Within r2SCAN meta-GGA, Tb5NiPb3 (P63/mcm) (remark: 4f levels left out) is found to have a formation energy relative to the convex hull of 18 meV per atom, a DOS at the Fermi level of 0.78 per eV per atom, a γ_band of 16.56 mJ/(mol K²), a theoretical density of 10.04 g/cm^3 and a heat of formation with spin-orbit effects included of -0.683 eV/atom.

Within r2SCAN meta-GGA, Ba2Rh2In (Immm) is found to have a formation energy relative to the convex hull of 32 meV per atom, a cohesive energy per atom of 3.86 eV/atom, a DOS at the Fermi level of 0.57 per eV per atom, a γ_band of 6.70 mJ/(mol K²) and a theoretical density of 7.37 g/cm^3.

Within r2SCAN meta-GGA, Zr2NiP2 (P63/mmc) is found to have a formation energy relative to the convex hull of 0.0 meV per atom, a cohesive energy per atom of 5.98 eV/atom, a DOS at the Fermi level of 0.15 per eV per atom, a γ_band of 1.80 mJ/(mol K²) and a theoretical density of 6.27 g/cm^3.

Ni4Rh2Cu3 (C2/m) was studied in r2SCAN meta-GGA, where its formation energy relative to the convex hull equals 60 meV per atom, its cohesive energy per atom equals 4.52 eV/atom, its DOS at the Fermi level equals 0.93 per eV per atom, its γ_band equals 19.71 mJ/(mol K²) and its theoretical density equals 9.97 g/cm^3.

Within r2SCAN meta-GGA, Sr2Au4GaAl3 (P-4m2) is found to have a formation energy relative to the convex hull of 14 meV per atom, a cohesive energy per atom of 3.77 eV/atom, a DOS at the Fermi level of 0.44 per eV per atom, a γ_band of 10.4 mJ/(mol K²), a theoretical density of 8.70 g/cm^3 and a heat of formation with spin-orbit effects included of -0.701 eV/atom.

Li2RhNpO6 (P21/c) was studied in r2SCAN meta-GGA, where its formation energy relative to the convex hull equals 107 meV per atom, its cohesive energy per atom equals 5.13 eV/atom, its DOS at the Fermi level equals 0.16 per eV per atom, its γ_band equals 3.7 mJ/(mol K²), its theoretical density equals 6.93 g/cm^3 and its heat of formation with spin-orbit effects included equals -2.158 eV/atom.

La2CuGa (Pmmn) was studied in r2SCAN meta-GGA, where its formation energy relative to the convex hull equals 42 meV per atom, its cohesive energy per atom equals 4.05 eV/atom, its DOS at the Fermi level equals 0.59 per eV per atom, its γ_band equals 5.52 mJ/(mol K²) and its theoretical density equals 6.87 g/cm^3.

Within r2SCAN meta-GGA, V4WRh5 (Pmmm) is found to have a formation energy relative to the convex hull of 51 meV per atom, a cohesive energy per atom of 5.73 eV/atom, a DOS at the Fermi level of 0.87 per eV per atom, a γ_band of 20.4 mJ/(mol K²), a theoretical density of 10.91 g/cm^3 and a heat of formation with spin-orbit effects included of -0.339 eV/atom.

La2Cu3Zn5 (Ibam) was studied in r2SCAN meta-GGA, where its formation energy relative to the convex hull equals 46 meV per atom, its cohesive energy per atom equals 2.97 eV/atom, its DOS at the Fermi level equals 0.51 per eV per atom, its γ_band equals 12.0 mJ/(mol K²) and its theoretical density equals 7.25 g/cm^3.

V2Mn3Al (Cmmm) was studied in r2SCAN meta-GGA, where its formation energy relative to the convex hull equals 3 meV per atom, its cohesive energy per atom equals 4.08 eV/atom, its DOS at the Fermi level equals 0.31 per eV per atom, its γ_band equals 4.44 mJ/(mol K²) and its theoretical density equals 5.94 g/cm^3.

HgSbAs (P3m1) was studied in r²SCAN+rVV10, where its formation energy relative to the convex hull equals 59 meV per atom, its cohesive energy per atom equals 2.15 eV/atom, its DOS at the Fermi level equals 0.27 per eV per atom, its γ_band equals 1.92 mJ/(mol K²), its theoretical density equals 8.56 g/cm^3 and its heat of formation with spin-orbit effects included equals 0.055 eV/atom.

Ca2Pd3Ga4Ge (P-4m2) was studied in r2SCAN meta-GGA, where its formation energy relative to the convex hull equals 53 meV per atom, its cohesive energy per atom equals 3.83 eV/atom, its DOS at the Fermi level equals 0.42 per eV per atom, its γ_band equals 9.8 mJ/(mol K²) and its theoretical density equals 6.58 g/cm^3.

Within r2SCAN meta-GGA, MnRu2 (C2/m) is found to have a formation energy relative to the convex hull of 26 meV per atom, a cohesive energy per atom of 5.33 eV/atom, a DOS at the Fermi level of 0.74 per eV per atom, a γ_band of 5.22 mJ/(mol K²) and a theoretical density of 10.56 g/cm^3.

Within r2SCAN meta-GGA, SrAuAs2 (Cmcm) is found to have a formation energy relative to the convex hull of 122 meV per atom, a cohesive energy per atom of 3.41 eV/atom, a DOS at the Fermi level of 0.39 per eV per atom, a γ_band of 3.72 mJ/(mol K²), a theoretical density of 7.64 g/cm^3 and a heat of formation with spin-orbit effects included of -0.685 eV/atom.

Within r²SCAN+rVV10, Mn2CrSe6 (C2/m) is found to have a formation energy relative to the convex hull of 7 meV per atom, a cohesive energy per atom of 3.67 eV/atom, a DOS at the Fermi level of 0.27 per eV per atom, a γ_band of 5.67 mJ/(mol K²) and a theoretical density of 5.51 g/cm^3.

NiRh2B (Pnma) was studied in r2SCAN meta-GGA, where its formation energy relative to the convex hull equals 21 meV per atom, its cohesive energy per atom equals 5.65 eV/atom, its DOS at the Fermi level equals 0.63 per eV per atom, its γ_band equals 5.96 mJ/(mol K²) and its theoretical density equals 10.03 g/cm^3.

Fe2PtGa (P4/mmm) was studied in r2SCAN meta-GGA, where its formation energy relative to the convex hull equals 42 meV per atom, its cohesive energy per atom equals 4.78 eV/atom, its DOS at the Fermi level equals 0.55 per eV per atom, its γ_band equals 5.16 mJ/(mol K²), its theoretical density equals 11.65 g/cm^3 and its heat of formation with spin-orbit effects included equals -0.313 eV/atom.

La4Sb2Te (I-42d) was studied in r²SCAN+rVV10, where its formation energy relative to the convex hull equals 36 meV per atom, its cohesive energy per atom equals 4.99 eV/atom, its DOS at the Fermi level equals 0.97 per eV per atom, its γ_band equals 16.03 mJ/(mol K²), its theoretical density equals 6.86 g/cm^3 and its heat of formation with spin-orbit effects included equals -1.417 eV/atom.

Within r2SCAN meta-GGA, V6Ga2N (I4/mmm) is found to have a formation energy relative to the convex hull of 12 meV per atom, a cohesive energy per atom of 4.82 eV/atom, a DOS at the Fermi level of 0.59 per eV per atom, a γ_band of 12.51 mJ/(mol K²) and a theoretical density of 6.66 g/cm^3.

Mg3RhIr2Sn3 (P-62m) was studied in r2SCAN meta-GGA, where its formation energy relative to the convex hull equals 55 meV per atom, its cohesive energy per atom equals 4.26 eV/atom, its DOS at the Fermi level equals 0.44 per eV per atom, its γ_band equals 9.27 mJ/(mol K²), its theoretical density equals 9.44 g/cm^3 and its heat of formation with spin-orbit effects included equals -0.400 eV/atom.

BiSn3S6 (P21/m) was studied in r²SCAN+rVV10, where its formation energy relative to the convex hull equals 67 meV per atom, its cohesive energy per atom equals 3.58 eV/atom, its DOS at the Fermi level equals 0.23 per eV per atom, its γ_band equals 5.4 mJ/(mol K²), its theoretical density equals 5.14 g/cm^3 and its heat of formation with spin-orbit effects included equals -0.401 eV/atom.

Within r²SCAN+rVV10, Ba6AsTe2Br3 (C2/m) is found to have a formation energy relative to the convex hull of 7 meV per atom, a cohesive energy per atom of 4.13 eV/atom, a DOS at the Fermi level of 0.36 per eV per atom, a γ_band of 10.2 mJ/(mol K²), a theoretical density of 5.01 g/cm^3 and a heat of formation with spin-orbit effects included of -1.975 eV/atom.

YScTe2 (R3m) was studied in r²SCAN+rVV10, where its formation energy relative to the convex hull equals 26 meV per atom, its cohesive energy per atom equals 4.84 eV/atom, its DOS at the Fermi level equals 0.38 per eV per atom, its γ_band equals 3.60 mJ/(mol K²), its theoretical density equals 5.97 g/cm^3 and its heat of formation with spin-orbit effects included equals -1.436 eV/atom.

Within r2SCAN meta-GGA, Pd12Ga3Sn (P4/mmm) is found to have a formation energy relative to the convex hull of 51 meV per atom, a cohesive energy per atom of 4.27 eV/atom, a DOS at the Fermi level of 0.73 per eV per atom, a γ_band of 27.5 mJ/(mol K²), a theoretical density of 11.1 g/cm^3 and a heat of formation with spin-orbit effects included of -0.452 eV/atom.

Zr5InSb2 (I4/mcm) was studied in r2SCAN meta-GGA, where its formation energy relative to the convex hull equals 0.0 meV per atom, its cohesive energy per atom equals 5.18 eV/atom, its DOS at the Fermi level equals 0.55 per eV per atom, its γ_band equals 10.48 mJ/(mol K²), its theoretical density equals 7.58 g/cm^3 and its heat of formation with spin-orbit effects included equals -0.692 eV/atom.

La2Au3Sb (Fmmm) was studied in r2SCAN meta-GGA, where its formation energy relative to the convex hull equals 36 meV per atom, its cohesive energy per atom equals 4.44 eV/atom, its DOS at the Fermi level equals 0.37 per eV per atom, its γ_band equals 5.22 mJ/(mol K²), its theoretical density equals 10.79 g/cm^3 and its heat of formation with spin-orbit effects included equals -1.006 eV/atom.

CoZn2 (Cmcm) was studied in r2SCAN meta-GGA, where its formation energy relative to the convex hull equals 74 meV per atom, its cohesive energy per atom equals 2.55 eV/atom, its DOS at the Fermi level equals 0.24 per eV per atom, its γ_band equals 1.74 mJ/(mol K²) and its theoretical density equals 8.47 g/cm^3.

Within r2SCAN meta-GGA, NiPt5Zn2 (Pbam) is found to have a formation energy relative to the convex hull of 21 meV per atom, a cohesive energy per atom of 4.85 eV/atom, a DOS at the Fermi level of 0.71 per eV per atom, a γ_band of 13.44 mJ/(mol K²), a theoretical density of 16.97 g/cm^3 and a heat of formation with spin-orbit effects included of -0.331 eV/atom.

Within r2SCAN meta-GGA, Fe6AlSi (P4/mmm) is found to have a formation energy relative to the convex hull of 9 meV per atom, a cohesive energy per atom of 4.72 eV/atom, a DOS at the Fermi level of 0.44 per eV per atom, a γ_band of 8.24 mJ/(mol K²) and a theoretical density of 6.86 g/cm^3.

Ca2Rh3Ir2B4 (Fmmm) was studied in r2SCAN meta-GGA, where its formation energy relative to the convex hull equals 5 meV per atom, its cohesive energy per atom equals 6.13 eV/atom, its DOS at the Fermi level equals 0.33 per eV per atom, its γ_band equals 8.7 mJ/(mol K²), its theoretical density equals 8.99 g/cm^3 and its heat of formation with spin-orbit effects included equals -0.717 eV/atom.

Within r2SCAN meta-GGA, AcPtP (P63/mmc) is found to have a formation energy relative to the convex hull of 0.0 meV per atom, a cohesive energy per atom of 5.68 eV/atom, a DOS at the Fermi level of 0.22 per eV per atom, a γ_band of 1.53 mJ/(mol K²), a theoretical density of 10.99 g/cm^3 and a heat of formation with spin-orbit effects included of -1.466 eV/atom.

Mg2AgAuAs2 (Pm) was studied in r2SCAN meta-GGA, where its formation energy relative to the convex hull equals 126 meV per atom, its cohesive energy per atom equals 2.92 eV/atom, its DOS at the Fermi level equals 0.05 per eV per atom, its γ_band equals 0.72 mJ/(mol K²), its theoretical density equals 6.93 g/cm^3 and its heat of formation with spin-orbit effects included equals -0.357 eV/atom.